tetragonal CaHf2O6Pb [P4/mmm, tetragonal]; DFT-LDA; conventional cell volume 133.7 Å³; number of formula units Z 1
MgCd2S3 [P-3m1]; HSE; cell volume V (Z = 1) 116.4 Å³; volume per atom 19.41 Å³
cubic In2Rh [Fm-3m, cubic]; BEEF-vdW; unit-cell volume 267.5 Å³; number of atoms in the cell 12
Hf2ZrMo3N6 [P-62m]; DFT-LDA; volume of the conventional unit cell 127.1 Å³; number of formula units Z 1